{"formula": "monoclinic Hg3CuO4", "sg": "#15", "case": "temperature: 300", "xc": "r²SCAN+U", "relative weight of four-phonon processes in the scattering of heat-conducting phonons at 300 K (r2SCAN+U Boltzmann transport) [%]": 15.0, "MFP above which phonons contribute half of κL at 300 K from the Boltzmann transport equation with r²SCAN+U [nm]": 8.0}